Calculated properties

formula, space group, case, functional, remark, result
intermetallic Dy2Au2In, P4/mbm, -, r2SCAN meta-GGA, -, wavelength (dip in reflectance) 530 nm; reflectance (dip in reflectance) 45 %
intermetallic ScMn6Sn6, P6/mmm, dilute Ca dopant, r2SCAN meta-GGA, it replaces Sc, heat of solution at saturation 0.23 eV; change of volume 10.6 Å³ per solute atom
hexagonal Sb2Te, P-3m1, at 300 K, r²SCAN+rVV10, -, cubic forces at classical thermal displacements percent of harmonic 19; four phonon percent of heat carrying phonons scattering 15; tunnelling percent of conductivity 7
Sr3BiO6 (strontium bismuth oxide), R-3, -, r2SCAN meta-GGA, -, "sizes of spin moments (with spin-orbit coupling, O) 0.16 μB; net spin moment (with spin-orbit coupling) 1.00 μB per formula unit"
PdBe5, F-43m, -, r2SCAN meta-GGA, -, nearest neighbours (Be–Be) 2.11 Å; nearest neighbours (Pd–Be) 2.48 Å
PZT 50/50 (110) (I4mm) [perovskite (100)] with a zinc selenide (100) (F-43m) overlayer, -, -, r²SCAN+rVV10 with HSE06 band edges, -, valence offset (film less substrate) 0.68 eV
BiCaS2F, P4/nmm, -, r²SCAN+rVV10, -, mean electron mass 0.20 electron masses
Sr5Si3, I4/mcm, electrons, HSE06+SOC, -, highest power factor over relaxation time (300 K) 3.9 ×10¹⁰ W/(m K² s); highest power factor over relaxation time (600 K) 10 ×10¹⁰ W/(m K² s); highest power factor over relaxation time (900 K) 15 ×10¹⁰ W/(m K² s)